DFT results

Formula & Space group & Case & Functional & Result \\
\hline
Ca$_{2}$YSe$_{3}$ & P$\bar{3}$m1 & lattice fixed to that of Ca$_{2}$YS$_{3}$ & r²SCAN & calculated energy band gap 0.00 eV \\
ScTi$_{2}$Si$_{2}$ & P4/mbm & - & PET-MAD-S 1.6 (machine-learned potential) & lowest optical-branch frequency at the BZ center (negative for an imaginary mode) 162.9 1/cm \\